Computed values

## Ba4IrPt (C2/c)
r2SCAN+rVV10 results
cell volume: 1009 Å³
number of formula units Z: 4
volume per atom: 42.05 Å³